## Fe$_{2}$PdGe (space group P4/mmm)
DFT-r2SCAN results
magnetization M: 1.43 Bohr magnetons per atom

## C54 TiSi$_{2}$
DFT-r2SCAN results
magnetization M: 0.00 Bohr magnetons per atom

## CuZnO(PO$_{4}$) (space group C2/m)
DFT-r2SCAN results
magnetization M: 0.00 Bohr magnetons per atom

## CsSr2ReO6 (space group P21)
DFT-r2SCAN results
magnetization M: 0.00 Bohr magnetons per atom

## LaYSe2S (space group P21/m)
DFT-r2SCAN results
magnetization M: 0.00 Bohr magnetons per atom

## K2TeBr4 (space group P4/mmm)
DFT-r2SCAN results
magnetization M: 0.00 Bohr magnetons per atom

## HfNi$_{2}$ (space group Fd$\bar{3}$m), in the YNi$_{2}$ lattice
DFT (LDA) results
magnetization M: 0.00 Bohr magnetons per atom

## Na$_{2}$Ti$_{2}$Sb$_{2}$O (space group I4/mmm)
DFT-r2SCAN results
magnetization M: 0.00 Bohr magnetons per atom